Within r²SCAN with HSE06 band edges, a Li-on-Mg substitution in benitoite-type KMgO9P3 (under the most favorable growth conditions for the defect) (remark: further charges may be stable) is found to have a formation energy with Fermi level in mid gap of -0.30 eV. The S vacancy in ordered Mg0.25Zn0.75S (space group No. 215) (under the most favorable growth conditions for the defect) was studied in r²SCAN with HSE06 band edges, where its formation energy with Fermi level in mid gap equals 2.15 eV. Within r²SCAN with HSE06 band edges, Ag on Ba's site in BaAgSF (space group P4/nmm) (in the growth that favours it most) is found to have a formation energy with Fermi level in mid gap of 1.09 eV. The Be vacancy in BeP2Sn (space group No. 122) (under the most favorable growth conditions for the defect) was studied in r²SCAN with HSE06 band edges (remark: further charges may be stable), where its formation energy with Fermi level in mid gap equals 2.24 eV. A Pd-on-La antisite in La2O5Pd2 (space group No. 84) (under the most favorable growth conditions for the defect) was studied in r²SCAN with HSE06 band edges (remark: further charges may be stable), where its formation energy with Fermi level in mid gap equals 0.64 eV. Li on Mg's site in SrMgSi (space group Pnma) (in the growth that favours it most) was studied in r²SCAN with HSE06 band edges, where its formation energy with Fermi level in mid gap equals -0.04 eV. A Dy-on-In substitution in CuAu-type CuInS2 (under the most favorable growth conditions for the defect) was studied in r²SCAN with HSE06 band edges, where its formation energy with Fermi level in mid gap equals 0.93 eV. Within r²SCAN+rVV10 with HSE06 band edges, a H interstitial in Bi2CaMg2 (space group No. 164) (under the most favorable growth conditions for the defect) (remark: further charges may be stable) is found to have a formation energy with Fermi level in mid gap of 1.39 eV. Cd vacancy in Cu2CdSiSe2S2 (space group C2) (in the growth that favours it most) was studied in r²SCAN with HSE06 band edges (remark: further charges may be stable), where its formation energy with Fermi level in mid gap equals 0.84 eV. A H interstitial in Ba2O6SeSr (space group No. 225) (under the most favorable growth conditions for the defect) was studied in r²SCAN with HSE06 band edges (remark: further charges may be stable), where its formation energy with Fermi level in mid gap equals 1.81 eV. Within r²SCAN with HSE06 band edges, the S vacancy in CdHg2S4Zn (space group No. 121) (under the most favorable growth conditions for the defect) (remark: further charges may be stable) is found to have a formation energy with Fermi level in mid gap of 0.97 eV. Within r²SCAN with HSE06 band edges, Ag on La's site in La3AgO6 (space group P2/m) (site 2n at 0.39 0.5 0.23, in equilibrium with the phases into which the crystal would decompose) (remark: further charges may be stable) is found to have a formation energy with Fermi level in mid gap of 1.16 eV.